First-principles data

KHTe (R3m) by r2SCAN+rVV10 → volume of the unit cell (hexagonal axes) 270.7 Å³, number of formula units Z 3
Cr3CN (Cmcm) by SevenNet-0 (machine-learned potential) → volume of the unit cell 177.9 Å³, number of atoms in the cell 20, volume per atom 8.895 Å³
V2IrO7 (Cmmm) by r2SCAN+rVV10 → volume of the unit cell 824.8 Å³, number of atoms in the cell 40, volume per atom 20.62 Å³
alpha-AlNaO2 by AM05 → volume of the unit cell (hexagonal axes) 115.6 Å³, number of atoms in the cell 12
Ir2CoNi13 (P4/mmm) by PBEsol → volume of the unit cell 176.2 Å³, number of formula units Z 1, volume per atom 11.01 Å³
Cu4Y3Ge4 (Immm) by r²SCAN → volume of the unit cell 384.9 Å³, number of atoms in the cell 22
NbTeSeI2 (C2/m) by r2SCAN+D4 → volume of the unit cell (Z = 4) 647.0 Å³, volume per atom 32.35 Å³
CaZnWO5 (C2/m) by r2SCANh → volume of the unit cell (32 atoms) 539.5 Å³, volume per atom 16.86 Å³